First-principles data

r2SCAN+rVV10 predicts that a neutral vacant Cd site ($\mathrm{Vac_{Cd}}$) in CuCdAlTe$_{3}$ (space group No. 122) has a change of the net moment by a vacancy of 0.00 μB.

r²SCAN predicts that a neutral vacant Ag site ($\mathrm{Vac_{Ag}}$) in SrAgTeF (space group No. 129) has a change of the net moment by a vacancy of 0.00 μB.